DFT results

[r²SCAN+rVV10] Se2SnSr [P4/mmm, tetragonal]: unit cell volume = 115.1 Å³, number of atoms in the cell = 4
[r²SCANh] Ba3InLiO5Sb2Sc2 [I-4m2, tetragonal]: volume of the unit cell = 551.9 Å³, number of atoms in the cell = 28
[revPBE] C2TaTi [R-3m, rhombohedral]: conventional cell volume (hexagonal axes) = 130.1 Å³, number of atoms in the cell = 12
[PBEsol0] MgZn3Hg2S6 [P1]: unit cell volume (Z = 1) = 257.8 Å³, volume per atom = 21.48 Å³